Within SOGGA, NiIn4 [Pm-3m] (remark: without LO-TO splitting) is found to have a maximum zone-center phonon frequency (no LO-TO splitting) of 293 cm⁻¹. Within Eliashberg theory (on r2SCAN's linear response, with PBEsol's spin-orbit correction), monoclinic hafnium tritelluride [P2_1/m, no. 11] is found to have a Sommerfeld constant from r2SCAN with any spin-orbit coupling correction included of 5.09 mJ/(mol K²), an anisotropic Migdal–Eliashberg critical temperature T_c (r²SCAN, SOC-corrected where applicable) of 3.8 K, an EPC constant λ of 0.60, an isotropic Eliashberg T_c of 1.6 K, a defect-free London length λ_L calculated with r2SCAN, including the spin-orbit correction if any of 83 nm and a coherence length ξ of the defect-free superconductor from r2SCAN, with any correction for spin-orbit interaction of 292 nm. Within r2SCAN + SOC, cubic Ca6Pb2NF [Fm-3m, no. 225] is found to have a hole-band spin splitting of 0.00 meV, a spin-splitting coefficient α_VB of 0.00 eV Å, a spin splitting Δ_CB of 0.00 meV and a spin-splitting coefficient α for conduction electrons of 0.00 eV Å. Within r2SCAN meta-GGA, monoclinic AuSb(PO4)2 [C2/m, no. 12] is found to have a DOS effective mass m_d* of the conduction band of 0.79 m0, a 300 K effective density of conduction-band states N_C of 1.8e+19 cm^-3, an energy separation to the next conduction band of 2.81 eV, an effective mass of a hole (m*_h) of 11 m0, a hole DOS mass m_dh of 17 m0 and a valence-band effective DOS at 300 K of 1.7e+21 cm^-3. Within PBEsol+SOC, Cr2Co3Ir3 [Fmmm] (remark: doubtful) is found to have a total magnetic moment per atom of 0.0 μB/atom. Within r2SCAN meta-GGA, orthorhombic TiMn2Pd2 [Immm, no. 71] is found to have a density of 8.21 g/cm^3, an energy above the convex hull of competing phases of 44 meV atom⁻¹, a cohesive energy per atom of 4.31 eV/atom and a density of states at the Fermi level of 0.64 per eV per atom. FeCo3Pd2 [P2/m] (on the lattice of FeCo3Ni2) was studied in DFT (PBEsol), where its mean density of states in a window of roughly ±0.2 eV centred on E_F equals 1.015 states/eV per atom, its spin polarization around the Fermi energy equals -46.92 % and its largest local spin magnetic moment μ_spin equals 2.428 μB. Within DFT (PBEsol), As substituting for Ir in L12 TiIr3 [Pm-3m] (1 in 24) is found to have a mean density of states in a window of roughly ±0.4 eV centred on E_F of 0.611 states/eV per atom. orthorhombic RbLi2Sb [Pmmn, no. 59] was studied in r2SCAN+rVV10, where its mean Rb Bader volume equals 33.9 Å3, its mean Li Bader volume equals 4.4 Å3 and its mean Sb Bader volume equals 73.6 Å3. Within r2SCAN with HSE06 band edges, Al incorporated on the Ge sublattice in gamma-magnesium orthogermanate (at the allowed chemical potentials that minimize its formation energy) (remark: further charges may be stable) is found to have a formation energy E_f of the defect with charge -1 for a Fermi level at the top of the valence band of 3.36 eV. Within r2SCAN meta-GGA, rhombohedral ScTi2B6 [R-3m, no. 166] is found to have a cell volume per atom of 9 A^3/atom. Within r2SCAN meta-GGA, Ti2Se [P63/mmc] is found to have a r²SCAN adhesion energy per unit area on magnesium (0001) of 0.91 J/m2. monoclinic Tb4Mg3Co2 [P2/m, no. 10] was studied in r2SCAN meta-GGA, where its bulk elastic modulus equals 46 GPa. Within HSE06 + SOC, hole transport in tetragonal zircon bismuth orthovanadate [I4_1/amd, no. 141] is found to have a maximum S²σ/τ at 300 K of 9.8 ×10¹⁰ W/(m K² s), a maximum S²σ/τ at 600 K of 27 ×10¹⁰ W/(m K² s) and a maximum S²σ/τ at 900 K of 42 ×10¹⁰ W/(m K² s). tetragonal Sc2HfPt9 [P4/mmm, no. 123] was studied in r2SCAN meta-GGA, where its plasma energy ħω_p equals 4.09 eV, its v_F,rms equals 4.35 ×10⁵ m/s, its ρ·λ equals 15.0 ×10⁻¹⁶ Ω m², its lowest plasma frequency ω_p equals 4.06 eV, its ω_p,max equals 4.11 eV and its resistivity scaling figure of merit ρλ for the best axis equals 14.6 ×10⁻¹⁶ Ω m². Within r2SCAN meta-GGA, tetragonal NiPt5 [P4/mmm, no. 123] is found to have a plasma energy ħω_p of 7.10 eV, a v_F,rms of 5.22 ×10⁵ m/s, a ρ·λ of 5.97 ×10⁻¹⁶ Ω m², a lowest plasma frequency ω_p of 6.31 eV, an ω_p,max of 7.46 eV and a resistivity scaling figure of merit ρλ for the best axis of 5.50 ×10⁻¹⁶ Ω m².